DFT results

r2SCAN meta-GGA gives YPtSi2 (space group Immm) a formation energy relative to the convex hull of 2 meV atom⁻¹, a cohesive energy Ec of 5.83 eV/atom, a D(EF) of 0.22 per eV per atom, a bare linear specific-heat coefficient γb of 2.04 mJ/(mol K²), a ρ_calc of 7.85 g/cm3 and a ΔEf with SOC of -1.045 eV/atom.
r2SCAN meta-GGA gives Zr4SbAs2P (space group P-6m2) a formation energy relative to the convex hull of 69 meV atom⁻¹, a cohesive energy Ec of 5.55 eV/atom, a D(EF) of 0.28 per eV per atom, a bare linear specific-heat coefficient γb of 5.36 mJ/(mol K²), a ρ_calc of 6.59 g/cm3 and a ΔEf with SOC of -1.251 eV/atom.
PBEsol+DMFT predicts that a slab cut parallel to the (111) plane of Ti6In2N (about 10 Å thick, orientation given in the ordered crystal's axes, with scandium in place of the outermost indium) has a linear specific heat coefficient γ of 51.426 mJ/(mol K²).
PBEsol+DMFT gives MgRh2In (space group P4/mmm) a linear specific heat coefficient γ of 3.808 mJ/(mol K²).
r2SCAN+rVV10 gives Ag3CuI4 (space group I-42m) a vibrational contribution to the entropy at 50 K of 117.6 J/(mol K), a vibrational contribution to the entropy at 100 K of 221.6 J/(mol K), a vibrational contribution to the entropy at 200 K of 349.6 J/(mol K), a vibrational contribution to the entropy at 298 K of 427.2 J/(mol K), a vibrational contribution to the entropy at 600 K of 565.6 J/(mol K) and a vibrational contribution to the entropy at 1000 K of 667.2 J/(mol K).
PET-OMAD-S (machine-learned potential) gives AuRhO2 (space group R-3m) an entropy at 298.15 K of 87.32 J/(mol K).
r2SCAN meta-GGA predicts that YFe (space group Pnma) has a formation energy relative to the convex hull of 124 meV atom⁻¹, a cohesive energy Ec of 4.28 eV/atom, a D(EF) of 0.76 per eV per atom, a bare linear specific-heat coefficient γb of 3.56 mJ/(mol K²) and a ρ_calc of 5.44 g/cm3.
r2SCAN meta-GGA gives Mg3Ru3Ge2Si (space group P-62m) a formation energy relative to the convex hull of 7 meV atom⁻¹, a cohesive energy Ec of 4.47 eV/atom, a D(EF) of 0.40 per eV per atom, a bare linear specific-heat coefficient γb of 8.46 mJ/(mol K²) and a ρ_calc of 6.80 g/cm3.
PBEsol+DMFT gives FeSi (space group Pm-3m) (-1% uniaxial strain along [001]) a linear specific heat coefficient γ of 1.810 mJ/(mol K²). Experiment gives FeSi (cubic, P213) a Sommerfeld coefficient of 5.1 mJ/(mol K²) (linear term below 0.1 K, from defect-induced carriers).
r2SCAN meta-GGA gives FePt2 (space group P6_3/mmc) a formation energy relative to the convex hull of 67 meV atom⁻¹, a cohesive energy Ec of 5.59 eV/atom, a D(EF) of 0.62 per eV per atom, a bare linear specific-heat coefficient γb of 4.38 mJ/(mol K²), a ρ_calc of 16.88 g/cm3 and a ΔEf with SOC of -0.223 eV/atom.
PBEsol+DMFT predicts that Fe3Ir (space group P63/mmc) (+3% biaxial strain in the (0001) plane) has a linear specific heat coefficient γ of 19.316 mJ/(mol K²).
r2SCAN meta-GGA predicts that Mg6CuAg (space group I4/mmm) has a formation energy relative to the convex hull of 48 meV atom⁻¹, a cohesive energy Ec of 2.18 eV/atom, a D(EF) of 0.29 per eV per atom, a bare linear specific-heat coefficient γb of 5.44 mJ/(mol K²) and a ρ_calc of 3.38 g/cm3.
PBEsol+DMFT predicts that WNbO4 (space group I4_1md) has a linear specific heat coefficient γ of 5.808 mJ/(mol K²).
r2SCAN meta-GGA predicts that ZrInSn (space group Cmcm) has a formation energy relative to the convex hull of 6 meV atom⁻¹, a cohesive energy Ec of 4.20 eV/atom, a D(EF) of 0.46 per eV per atom, a bare linear specific-heat coefficient γb of 3.24 mJ/(mol K²), a ρ_calc of 7.91 g/cm3 and a ΔEf with SOC of -0.423 eV/atom.
r2SCAN meta-GGA predicts that Zr3Ir2PdZnIn2 (space group Amm2) has a formation energy relative to the convex hull of 7 meV atom⁻¹, a cohesive energy Ec of 5.39 eV/atom, a D(EF) of 0.59 per eV per atom, a bare linear specific-heat coefficient γb of 12.51 mJ/(mol K²), a ρ_calc of 10.61 g/cm3 and a ΔEf with SOC of -0.755 eV/atom.
r2SCAN+rVV10, harmonic, at constant volume gives Ti9Cd2Tl2Al2C5 (space group R3m) a Cv (r2SCAN, harmonic, T = 298 K) of 400 J/(mol K).